Simulation summary

1. Ru6V7B8 [P6/m]: r²SCAN energy above hull 0.0 meV/atom, cohesive energy 6.38 eV/atom, states at Fermi level 0.40 per eV per atom, unenhanced Sommerfeld coefficient 19.9 mJ/(mol K²), density 8.15 g/cm³